Task: estimate the r2SCAN result for EuMn₄Al₈ in I4/mmm.
Answer: reflectance (450 nm) 51 %, reflectance (550 nm) 49 %, reflectance (633 nm) 50 % and reflectance (650 nm) 51 %

Task: estimate the HSE06 result for Ag₃Sb₄F₂₄ in I4̄3d.
Answer: sizes of the largest moments within atomic spheres (Ag) 0.26 μB

Task: estimate the r2SCAN result for Sr₂LaPt₉ in R3̄m.
Answer: shear modulus 62.9 GPa, Young's modulus 167 GPa, Poisson ratio 0.32, density 14.9 g/cm³, hydrostatic bulk modulus 158 GPa and universal anisotropy index 0.17

Q: What does r2SCAN give for CrTiN in P4/nmm (remark: The state that began with all its spins parallel has lost its moments, and lies 181 meV per spin above this order in r2SCAN, which is far less than parallel spins do in the model. So its spins don't follow the model, and none of these values can be relied on)?
A: The mean spins with what they induce (Cr) is 1.83 μB.

Task: estimate the r²SCAN+rVV10 result for Cs₂TlIrBr₆ in Fm3̄m.
Answer: electron density of states mass 4.1 m_e, effective density of conduction states at 300 K 2.1e+20 per cm³, distance to the next conduction band 0.00 eV, hole mass 3.3 m_e, hole density of states mass 12 m_e and effective density of valence states at 300 K 1.1e+21 per cm³

Task: estimate the r2SCAN result for trigonal Ti₂C in R3̄m.
Answer: shear modulus 69.2 GPa, Young's modulus 179 GPa, Poisson ratio 0.29, density 4.52 g/cm³, hydrostatic bulk modulus 140 GPa and universal anisotropy index 3.4

Q: What does r²SCAN+rVV10 give for rhombohedral MgTiO₃(0001) grown on hexagonal Li₃As(0001)?
A: The work of separation is 1.42 J/m², the shortest distance across is 1.94 Å and the interface dipole is -0.644 eV.

Q: What does r²SCAN with HSE06 band edges give for Hg_Cu in stannite Cu₂HgGeS₄ in I4̄2m (defect formation energy minimized over growth conditions) (remark: further charges may be stable)?
A: The formation energy with Fermi level at valence band top (charge +1) is -0.19 eV and the formation energy with Fermi level at valence band top (charge 0) is 0.88 eV.